1. amorphous Si0.91La0.09Ox: r²SCAN+rVV10 (remark: a learned potential made the glass; the cells have voids) mean Born charge (La) 3.70 e, mean Born charge (O) -1.68 e, mean Born charge (Si) 3.27 e
2. Ti₃₀.₆Sr₄.₂O₆₅.₃ glass: r²SCAN+rVV10 (remark: a learned potential made the glass) mean Born charge (O) -2.60 e, mean Born charge (Sr) 2.75 e, mean Born charge (Ti) 5.18 e
3. B₂₆.₄Si₁₁.₃O₆₂.₃ glass: r²SCAN+rVV10 (remark: a learned potential made the glass) mean Born charge (B) 2.22 e, mean Born charge (O) -1.53 e, mean Born charge (Si) 3.27 e
4. GeSiTeSe glass (atomic ratio Ge:Si:Te:Se = 44:23:20:13): r²SCAN+rVV10 (remark: a learned potential made the glass) mean Born charge (Ge) 0.76 e, mean Born charge (Se) -1.81 e, mean Born charge (Si) 0.89 e, mean Born charge (Te) -1.62 e